| compound | symmetry | case | functional | remark | cleavage energy [J m-2] |
|---|---|---|---|---|---|
| BiSbSeTe₂ | P2/m, No. 10 | two-dimensional structure, 1 layer | r2SCAN+D3(BJ) | - | 0.31 |
| alpha-stannous oxide | - | two-dimensional structure, 1 layer | optB88-vdW | - | 0.48 |
| hafnium(IV) telluride | P-3m1, No. 164 | two-dimensional structure, 3 layers | rev-vdW-DF2 | - | 0.38 |
| HfSeTe | P3m1, No. 156 | two-dimensional structure, 1 layer | PBE+D3(BJ) | - | 0.45 |
| GeSb₂S₂Te₂ | R3m, No. 160 | two-dimensional structure, 1 layer | r2SCAN+rVV10 | - | 0.30 |
| 2H-WSSe | P6₃mc, No. 186 | two-dimensional structure, 3 layers | r2SCAN+rVV10 | - | 0.43 |
| ZrPtS₂Se₂ | Pm, No. 6 | two-dimensional structure, 1 layer | r2SCAN+D3(BJ) | - | 0.38 |
| GeSSe | P3m1 | sheet, 4 layers | PBE+D3(BJ) | - | 0.39 |
| r-boron nitride | - | two-dimensional structure, 1 layer | DFT (LDA) | - | 0.18 |
| alpha-titanium nitride bromide | - | two-dimensional structure, 2 layers | MACE-MPA-0+D3(BJ) (machine-learned potential) | - | 0.26 |
| ferrous selenide | P4/nmm, No. 129 | two-dimensional structure, 1 layer | DFT (LDA) | doubtful | 0.40 |
| indium gallium selenide (In₅GaSe₆) | Cm, No. 8 | two-dimensional structure, 2 layers | PET-OMAD-S+D3(BJ) (machine-learned potential) | - | 0.51 |
| SnGeS₂Se₂ | C2/m, No. 12 | two-dimensional structure, 2 layers | PET-MAD-S 1.6+D3(BJ) (machine-learned potential) | - | 0.34 |
| MoSSe | P-3m1, No. 164 | two-dimensional structure, 1 layer | optB88-vdW | - | 0.43 |
| HfZrSnSe6 | Cm | sheet, 2 layers | PBE+D3(BJ) | - | 0.40 |
| ordered WS₁.₅Se₀.₅ | Pmn2₁, No. 31 | two-dimensional structure, 1 layer | PET-OMAD-S+D3(BJ) (machine-learned potential) | - | 0.92 |